Calculated properties

Calculations on intermetallic RuRh3 (Pm-3m) with MACE-MPA-0 (machine-learned potential) yield a volume of the unit cell (Z = 1) of 56.38 Å³ and a volume per atom of 14.09 Å³.

Calculations on intermetallic MoCrFe4 (F-43m) with r2SCAN yield a volume of the unit cell of 307.4 Å³ and a number of formula units Z of 4.

With PBEsol, we obtain for TaSTe (F-43m) a volume of the unit cell (Z = 16) of 1138 Å³ and a volume per atom of 23.71 Å³.

Calculations on Zr2IrSi (zirconium iridium silicide) (Amm2) with r2SCAN yield a volume of the unit cell of 148.2 Å³ and a number of formula units Z of 2.

With PBEsol, we obtain for Mg2Au2Ga (Immm) a volume of the unit cell (10 atoms) of 185.9 Å³.

Calculations on Mg3Sb (magnesium antimonide) (Pm-3m) with r2SCAN yield a volume of the unit cell (Z = 1) of 89.39 Å³.

With PBEsol, we obtain for intermetallic NbWCu2Rh2 (Imm2) a volume of the unit cell of 166.3 Å³ and a number of atoms in the cell of 12.

With r2SCAN+rVV10, we obtain for C8H6FKO3 (P21/c) a volume of the unit cell (76 atoms) of 796.5 Å³.

Calculations on NaCl-type calcium monotelluride with PET-OMAD-S (machine-learned potential) yield a volume of the unit cell (8 atoms) of 249.0 Å³ and a volume per atom of 31.13 Å³.

With r2SCAN, we obtain for In2Ta2NbS6 (indium tantalum niobium sulfide) (R32) a volume of the unit cell (hexagonal axes, Z = 3) of 741.8 Å³.

With r2SCAN, we obtain for Zr4C2O (C2/m) a volume of the unit cell (Z = 2) of 203.1 Å³ and a volume per atom of 14.51 Å³.

With PET-OMat-S (machine-learned potential), we obtain for SiGe (Imm2) a volume of the unit cell of 185.4 Å³ and a number of formula units Z of 4.

With PET-OMAD-S (machine-learned potential), we obtain for fergusonite lutetium orthotantalate (C2/c) a volume of the unit cell of 283.2 Å³, a number of formula units Z of 4 and a volume per atom of 11.80 Å³.

Calculations on PbSnTeSe (R3m) with r2SCAN yield a volume of the unit cell (hexagonal axes) of 374.2 Å³ and a number of formula units Z of 3.

Calculations on double perovskite Ca2AlTaO6 with revPBE yield a volume of the unit cell of 231.6 Å³ and a number of atoms in the cell of 20.

Calculations on SmCuPCl (R-3m) with r2SCAN+rVV10 yield a volume of the unit cell (hexagonal axes) of 508.3 Å³ and a number of formula units Z of 6.